compound; symmetry; method; remark; magnetic moment per formula unit [μB]
Ni2Ag3; R-3m; DFT (PBEsol); -; 0.41
monoclinic Rb3VO3; P21/c, #14; PBE+U; -; 0.00
tetragonal Cr6ZnSi; P4/mmm, #123; r2SCAN meta-GGA; "doubtful; another spin order may be lower"; 5.96
rhombohedral Cd4Te3S; R3m, #160; r2SCAN meta-GGA; -; 0.00
orthorhombic Al2BN3; Cmc21, #36; r2SCAN meta-GGA; -; 0.00
monoclinic BaAg6Al2; C2/m, #12; r2SCAN meta-GGA; -; 0.00
tetragonal Cd3Al2Sn3As8; P-42m, #111; r2SCAN+rVV10; -; 0.00
tetragonal RbGdTe4; P4/nbm, #125; r2SCAN+rVV10; -; 0.00
tetragonal HfTaMn2; I41/amd, #141; r2SCAN meta-GGA; another spin order may be lower; 0.52
hexagonal CoNiSi3; P63mc, #186; r2SCAN meta-GGA; -; 0.00
trigonal Ca2Mg(CO3)3; P31c, #159; r2SCAN+rVV10; -; 0.00
orthorhombic FeNi2B; Pnma, #62; r2SCAN meta-GGA; -; 3.29
Fe2Co3Ni3; P4mm; DFT (PBE); another spin order may be lower; 11.96
Cu2In2Te3I2; C2; r2SCAN+rVV10; -; 0.00
trigonal Mn8SeTe7; P3m1, #156; DFT (PBEsol); not the ground state; 39.29
trigonal Sr2NiF6; P-3m1, #164; LDA+U; another spin order may be lower; 2.00
monoclinic Y2FeC2; C2/m, #12; DFT (PBEsol); other calculations of this phase find no net moment; 0.59
rhombohedral Sr3Sb2Te2S4; R-3m, #166; r2SCAN+rVV10; -; 0.00
TbSc2; R-3m; r2SCAN meta-GGA; 4f moments left out; 0.00
orthorhombic ReFe2Si3; Cmmm, #65; MS-B86bl; another spin order may be lower; 4.19
orthorhombic Tl2Cu2SnS4; Fmm2, #42; r2SCAN+rVV10; -; 0.00
rhombohedral NaHoS2; R-3m, #166; HSE06 hybrid DFT; not the ground state; 4.0
Mg5NiO6; C2/m; r2SCAN meta-GGA; -; 0.00
monoclinic Cs2K2LiInSn3; Cc, #9; r2SCAN meta-GGA; -; 0.00
rhombohedral CsErS2; R-3m, #166; TASK; other calculations of this phase find no net moment; 3.0
orthorhombic NbMnAs; Pnma, #62; r2SCAN meta-GGA; -; 0.00
monoclinic Rb2Be3(CN2)4; C2, #5; r2SCAN meta-GGA; -; 0.00
monoclinic ZnMoO4 (zinc molybdenum oxide); P2/c, #13; r2SCAN+D4; -; 0.00
monoclinic Na3NbO4 (trisodium niobate); P2/c, #13; HSEsol; -; 0.00
monoclinic Cs2La3YCl14; P21/m, #11; r2SCAN+rVV10; -; 0.00
VW; P4/nmm; r2SCAN meta-GGA; -; 0.00
rhombohedral W2NiC3; R3m, #160; r2SCAN meta-GGA; -; 0.00